Simulation summary

| Formula | Space group | Functional | Fractional change in magnetic moment per fractional change in volume | Bulk modulus of elasticity [GPa] |
|---|---|---|---|---|
| MnV2B2 | No. 71 | r2SCAN | 5.56 | 217 |
| Al2RuMn | No. 123 | r2SCAN | 0.84 | 149 |
| MnFe3 | P63/mmc | r2SCAN | 0.80 | 140 |